{"compound": "KNi2In9", "space_group": "P6/mmm", "method": "r2SCAN meta-GGA", "ε2 at 0.5 eV excluding the intraband (Drude) term": 44, "ε2 at 0.75 eV excluding the intraband (Drude) term": 49, "ε2 at 1 eV excluding the intraband (Drude) term": 48, "ε2 at 1.25 eV excluding the intraband (Drude) term": 56, "ε2 at 1.5 eV excluding the intraband (Drude) term": 52, "ε2 at 2 eV excluding the intraband (Drude) term": 26}
{"compound": "NASICON-type AgSn₂(PO₄)₃", "method": "r2SCAN meta-GGA", "avg. Bader charge (Ag) [e]": 0.78, "avg. Bader charge (Sn) [e]": 2.80, "avg. Bader charge (P) [e]": 3.92, "avg. Bader charge (O) [e]": -1.51}
{"compound": "tetragonal HfV₃P₂", "space_group": "I4mm, #107", "system": "+0.75% biaxial strain in the (110) plane", "method": "HSE06 hybrid DFT", "average DOS within approximately ±0.2 eV of the Fermi level [states/eV per atom]": 0.480, "elastic strain energy [meV/atom]": 2.367, "average in-plane normal stress (+ tensile, − compressive) [GPa]": 3.602}
{"compound": "film of MoO₂ (010) [P2₁/c] on La₂SiO₅ (010) [P2₁/c]", "method": "r²SCAN+rVV10 with HSE06 band edges", "remark": "this method failed a lab check: a barrier's change between two metals on one substrate", "electron barrier height [eV]": 3.49, "hole barrier height [eV]": 2.75}
{"compound": "orthorhombic MgInSb", "space_group": "Pnma, #62", "system": "at 300 K", "method": "r²SCAN+rVV10", "phonon thermal conductivity [W/m-K]": 0.58, "kL (no isotope scattering) [W/m-K]": 0.58, "lattice thermal conductivity at a grain size of 100 nm [W/m-K]": 0.48, "lattice component of thermal diffusivity [mm²/s]": 0.40, "heat capacity at constant volume (Cv) [MJ/(m³ K)]": 1.44, "heat-capacity-weighted anharmonic phonon linewidth as a percentage of frequency": 6.5}
{"compound": "orthorhombic Sc₂S₃", "space_group": "Fddd, #70", "system": "substitutional Zr impurity at the Sc site, site 16g at 0.12 0.12 0.04", "method": "HSE06 hybrid DFT", "remark": "further charges may be stable", "ε(+1/0) − Ev [eV]": 1.97, "Ec − ε(+1/0) [eV]": 0.02}
{"compound": "orthorhombic Rh₅Sn₃", "space_group": "Pbam, #55", "method": "r2SCAN meta-GGA", "bare Drude plasma energy [eV]": 2.18, "minimum unscreened plasma energy over polarizations [eV]": 1.99, "lowest plasmon energy ħω_pl [eV]": 18.80, "plasmonic FOM (−Re ε/Im ε) at 633 nm": 0.20, "solar energy absorption of an opaque layer [%]": 40, "VLT (10 nm film) [%]": 20}
{"compound": "Pd3PtSb2", "space_group": "Cmc21", "method": "r2SCAN meta-GGA", "ρ × λ (worst axis) [×10⁻¹⁶ Ω m²]": 32.5}